Simulation summary

monoclinic PbPdIO$_6$ in #5 / HSE06 / largest sphere-integrated Pd moment magnitude 0.57 μB / largest sphere-integrated O moment magnitude 0.12 μB
Rb3Li2UBr9 in P-3m1, trigonal / HSE06 / largest sphere-integrated U moment magnitude 1.94 μB
rhombohedral sodium thallium vanadium fluoride NaTl$_2$V$_3$F$_{12}$ in #166 / HSE06 / largest sphere-integrated V moment magnitude 1.52 μB
trigonal francium sodium mercury fluoride FrNaHgF$_6$ in #149 / HSE06 / largest sphere-integrated Hg moment magnitude 0.60 μB / largest sphere-integrated F moment magnitude 0.24 μB
NaCoPO4 in P21/c / HSE06 / largest sphere-integrated Co moment magnitude 2.53 μB
Ni3VSb2(PO4)6 in R3 / HSE06 / largest sphere-integrated Ni moment magnitude 1.76 μB / largest sphere-integrated Sb moment magnitude 0.15 μB / largest sphere-integrated O moment magnitude 0.11 μB
KAg2Br4 in C2/c / HSE06 / largest sphere-integrated Ag moment magnitude 0.29 μB / largest sphere-integrated Br moment magnitude 0.13 μB
Tl2BaNbCl8 in P2/m / HSE06 / largest sphere-integrated Nb moment magnitude 0.63 μB
CoThF6 in R-3 / HSE06 / largest sphere-integrated Co moment magnitude 2.66 μB
monoclinic sodium calcium lead chloride NaCa$_2$PbCl$_8$ in #10 / HSE06 / largest sphere-integrated Pb moment magnitude 0.19 μB / largest sphere-integrated Cl moment magnitude 0.12 μB
trigonal copper iron fluoride Cu$_2$FeF$_9$ in #164 / HSE06 / largest sphere-integrated Fe moment magnitude 4.02 μB / largest sphere-integrated Cu moment magnitude 1.28 μB
trigonal Hg$_3$CrSe$_2$F$_6$ in #164 / HSE06 / largest sphere-integrated Cr moment magnitude 1.64 μB
monoclinic Mn$_4$O(PO$_4$)$_2$ in #14 / HSE06 / largest sphere-integrated Mn moment magnitude 4.22 μB
monoclinic actinium copper tin oxide Ac$_2$CuSnO$_6$ in #12 / HSE06 / largest sphere-integrated Cu moment magnitude 0.76 μB
orthorhombic rubidium titanium fluoride Rb$_3$TiF$_8$ in #63 / HSE06 / largest sphere-integrated F moment magnitude 0.48 μB
triclinic NiV(BO$_3$)$_2$ in #2 / HSE06 / largest sphere-integrated Ni moment magnitude 1.73 μB / largest sphere-integrated V moment magnitude 0.82 μB
monoclinic lithium silver fluoride Li$_2$AgF$_4$ in #15 / HSE06 / largest sphere-integrated Ag moment magnitude 0.62 μB
triclinic Ba$_2$Cu$_2$Te$_4$O$_{11}$Br$_2$ in #2 / HSE06 / largest sphere-integrated Cu moment magnitude 0.75 μB
CsPbPdF6 in Imma / HSE06 / largest sphere-integrated Pd moment magnitude 0.61 μB
cubic Cs$_4$(O$_2$)$_6$Cl in #204 / HSE06 / largest sphere-integrated O moment magnitude 0.16 μB
Y2NS in R3m / HSE06 / largest sphere-integrated Y moment magnitude 0.16 μB
tetragonal CoSO$_4$ in #82 / HSE06 / largest sphere-integrated Co moment magnitude 2.56 μB [experimental value: CoSO4 (β, Pnma): ordered moment = 3.2 μB (powder, for Co, non-collinear antiferromagnetic state, low temperature, neutron diffraction)]
Li5WBr8 in Cmmm, orthorhombic / HSE06 / largest sphere-integrated W moment magnitude 2.05 μB
orthorhombic tantalum oxide Ta$_3$O$_8$ in #51 / HSE06 / largest sphere-integrated O moment magnitude 0.35 μB
orthorhombic strontium lanthanum copper oxide Sr$_2$LaCu$_4$O$_8$ in #65 / HSE06 / largest sphere-integrated Cu moment magnitude 0.70 μB
triclinic lithium neptunium vanadium oxide LiNpVO$_6$ in #2 / HSE06 / largest sphere-integrated Np moment magnitude 0.81 μB
RaY2Mn2O7 in I4/mmm, tetragonal / HSE06 / largest sphere-integrated Mn moment magnitude 3.49 μB
rhombohedral cesium zinc nickel fluoride Cs$_2$ZnNiF$_6$ in #166 / HSE06 / largest sphere-integrated Ni moment magnitude 1.77 μB
tetragonal copper oxide CuO in #87 / HSE06 / largest sphere-integrated Cu moment magnitude 0.71 μB / largest sphere-integrated O moment magnitude 0.13 μB [experimental value: CuO (monoclinic, C2/c): ordered moment = 0.6 μB (for Cu)]
CsBe2UF8 in R32 / HSE06 / largest sphere-integrated U moment magnitude 2.48 μB
monoclinic FeNbO4 in P2/c / HSE06 / largest sphere-integrated Fe moment magnitude 4.03 μB / largest sphere-integrated O moment magnitude 0.14 μB
orthorhombic lithium nickel chloride Li$_5$NiCl$_8$ in #65 / HSE06 / largest sphere-integrated Ni moment magnitude 1.07 μB